Simulation summary

## hexagonal BaLa5Sn3 (P6_3/mcm)
DFT (r2SCAN) results
states at the Fermi level per eV per atom of its element (Ba 5d): 1.30
states at the Fermi level per eV per atom of its element (La 5d): 0.73
states at the Fermi level per eV per atom of its element (La 4f): 0.088
states at the Fermi level per eV per atom of its element (Sn 5s): 0.015
states at the Fermi level per eV per atom of its element (Sn 5p): 0.16

## Ru2MnSn (Fm-3m)
DFT (r2SCAN) results
states at the Fermi level per eV per atom of its element (Ru 4d): 0.88
states at the Fermi level per eV per atom of its element (Mn 3d): 0.48
states at the Fermi level per eV per atom of its element (Sn 5s): 0.018
states at the Fermi level per eV per atom of its element (Sn 5p): 0.088

## orthorhombic SrLaCu4 (Pmmm)
DFT (r2SCAN) results
states at the Fermi level per eV per atom of its element (Sr 4d): 0.66
states at the Fermi level per eV per atom of its element (La 5d): 1.39
states at the Fermi level per eV per atom of its element (La 4f): 0.13
states at the Fermi level per eV per atom of its element (Cu 3d): 0.079

## monoclinic Sc3Cu4Ga2 (C2/m)
DFT (r2SCAN) results
states at the Fermi level per eV per atom of its element (Sc 3d): 0.71
states at the Fermi level per eV per atom of its element (Cu 3d): 0.10
states at the Fermi level per eV per atom of its element (Ga 4s): 0.021
states at the Fermi level per eV per atom of its element (Ga 4p): 0.48

## orthorhombic TiTa2Pt (Ama2)
DFT (r2SCAN) results
states at the Fermi level per eV per atom of its element (Ti 3d): 0.47
states at the Fermi level per eV per atom of its element (Ta 5d): 0.46
states at the Fermi level per eV per atom of its element (Pt 5d): 0.21

## AgBiSn2Te4 (P2/m)
r2SCAN+rVV10 results
states at the Fermi level per eV per atom of its element (Te 5p): 0.086

## orthorhombic CaPtAu (Imma)
DFT (r2SCAN) results
states at the Fermi level per eV per atom of its element (Ca 3d): 0.16
states at the Fermi level per eV per atom of its element (Pt 5d): 0.18
states at the Fermi level per eV per atom of its element (Au 5d): 0.065

## monoclinic Y4AuTeS2 (P2/m)
DFT (r2SCAN) results
states at the Fermi level per eV per atom of its element (Y 4d): 0.73
states at the Fermi level per eV per atom of its element (Au 5d): 0.050
states at the Fermi level per eV per atom of its element (Te 5s): 0.006
states at the Fermi level per eV per atom of its element (Te 5p): 0.096
states at the Fermi level per eV per atom of its element (S 3p): 0.073